{"formula": "CsCa(CO₃)F", "sg": "P6̄2m", "case": "evaluated at temperature T = 300 K", "xc": "r²SCAN", "lattice heat diffusivity [mm²/s]": 0.92, "C_V per unit volume [MJ/(m³ K)]": 1.88}